formula & space group & system & functional & remark & result \\
\hline
Hf3Ni4Ge4 & Immm & - & r²SCAN & - & C$_{11}$ 301 GPa; C$_{12}$ 123 GPa; C$_{13}$ 103 GPa; C$_{22}$ 278 GPa; C$_{23}$ 101 GPa; C$_{33}$ 329 GPa \\
Ca4Mn3O3(BO3)3(CO3) & P63 & - & r2SCAN+U and HSE06 & - & total (electronic + ionic) dielectric constant 9.7 \\
glassy Al$_{0.76}$Si$_{0.24}$O$_{1.178}$N$_{0.295}$ & - & - & r2SCAN with HSE06's shift & a learned potential made the glass & theoretical Tauc bandgap E$_{g}$ 5.413 eV; refractive index (633 nm) 1.727 \\
Al12 Mg16 Zr1 & R3m & - & r²SCAN & - & Bader volume averaged over Mg sites 8.2 Å^3; Bader volume averaged over Zr sites 21.8 Å^3; Bader volume averaged over Al sites 34.5 Å^3 \\
Al2 Ba3 Si1 Sn1 & Imm2 & - & r²SCAN & - & interband ε$_{2}$ at 3 eV 13; interband ε$_{2}$ at 5 eV 5.5 \\
YbV4O8 & P21/c & - & r2SCAN+U & - & 2p-projected electron count per O site in the occupied bands 5.0; band center ε_2p − E$_{F}$ of occupied O states -4.61 eV \\
Cs1 H2 N1 & Cm & - & PET-OMAD-S (machine-learned potential) & - & V/N 18.3 Å³/atom \\
Be1 Mg3 Te4 & Pmn2$_{1}$ & - & r²SCAN & - & V/N 30.7 Å³/atom \\
Al1 Cu1 Ni1 Ta1 & F$\bar{4}$3m & - & r²SCAN & - & formation energy per atom -0.29 eV per atom \\
BaGaAs & Cm & - & r2SCAN+rVV10 & - & energy separation between the two highest valence bands 0.56 eV \\
Rh1 Ta4 W3 & Pmmm & - & r²SCAN & - & EFG tensor eigenvalue V$_{zz}$ for Rh 7.59 ×10²¹ V/m²; electric field gradient asymmetry η at the rhodium nucleus 0.27 \\
ZnGaAlTeSe3 & P1 & - & r2SCAN+rVV10 & - & mean phonon frequency ⟨ω⟩ for Zn atoms 142 cm-1; mean phonon frequency ⟨ω⟩ for Ga atoms 174 cm-1; mean phonon frequency ⟨ω⟩ for Al atoms 306 cm-1; mean phonon frequency ⟨ω⟩ for Te atoms 115 cm-1; mean phonon frequency ⟨ω⟩ for Se atoms 150 cm-1 \\
Ge1 Si3 Sn2 & P3m1 & -2.25% biaxial strain in the (0001) plane & HSE & - & V/N 24.2 Å³/atom \\
Ge1 Hf1 Mn1 & P4/nmm & - & r²SCAN & - & formation energy per atom -0.58 eV per atom \\
Ga3 Ni1 Sc3 Si2 & P$\bar{6}$2m & - & r²SCAN & - & V/N 16.2 Å³/atom \\
Br8 Cd3 Tl2 & C2/m & - & r2SCAN+rVV10 & - & Bader volume averaged over Tl sites 33.3 Å^3; Bader volume averaged over Cd sites 17.1 Å^3; Bader volume averaged over Br sites 36.9 Å^3 \\
Ca2 Co1 Ir3 & R$\bar{3}$m & - & r²SCAN & - & ħω_p (intraband, unscreened) 4.04 eV; smallest principal Drude plasma energy ħω_p 3.39 eV; negative of the ratio of the real to the imaginary part of the permittivity at 633 nm 0.34; solar energy absorption of an opaque layer 34 %; visible transmittance T$_{vis}$ at a film thickness of 10 nm 17 %; width of the photon-energy range with hyperbolic dispersion 0.00 eV \\
Ge1 Hg2 S4 & I$\bar{4}$ & - & r²SCAN & - & effective hole mass parallel to the ab plane 0.92 m₀; c-axis hole effective mass 2.1 m₀ \\
Al7 Ga1 O12 & R$\bar{3}$ & V$_\text{O}$, site 18f at 0.0 0.16 0.25, in the growth that favours it most & r2SCAN with HSE06 band edges & further charges may be stable & formation energy with the Fermi level at midgap 3.41 eV \\
F1 K2 O5 Se1 V1 & P2$_{1}$/c & - & r²SCAN & - & compression modulus 17 GPa \\
2L-GeBi$_{2}$Te$_{4}$ & - & - & r2SCAN+rVV10 & - & interlayer normal stiffness 31.3 GPa/nm; interlayer shear force constant per unit area 13.9 GPa/nm; interlayer gap d$_{gap}$ (nucleus to nucleus) 3.01 Å \\
Fm-3m Cu(100) on I4mm BaSrTi2O6(110) [perovskite (100)], fit 2 & - & - & r2SCAN+rVV10 & this method failed a lab check: work of separation & work per unit area to separate the interface into two free surfaces 1.26 J/m² \\
Hg5 S1 Se4 & P3m1 & - & r2SCAN+rVV10 & - & magnetic moment 0.00 μB/atom \\
Na3Sc(PO4)2 & C2/m & - & r²SCAN & - & V/N 11.8 Å³/atom \\